TiPtNi₂Ge₂ (P4mm) was studied in r²SCAN, where its crystal density equals 10.13 g/cc, its mean distance to the closest neighbouring atom equals 2.418 angstrom, its unit-cell parameter a equals 3.678 angstrom, its unit-cell edge length c equals 6.130 angstrom and its mean Pt-site bond distance (CN = 13) equals 2.879 angstrom.

The (100) surface of monoclinic GaAlO3 (C2/m) was studied in r²SCAN, where its surface energy per unit area equals 0.8 J/m^2.